Simulation summary

1. Ru3O4 (P2/m): r²SCAN ΔE_f -0.95 eV per atom
2. LiMg4Cd4 (P-3m1): r²SCAN ΔE_f -0.12 eV per atom
3. Na2Ni2CoO6 (C2/m): r2SCAN+U ΔE_f -1.27 eV per atom
4. ordered In0.5Al0.5As0.75P0.25 (Amm2): HSE (remark: doubtful: it includes the strain energy of another functional's geometry) ΔE_f -0.49 eV per atom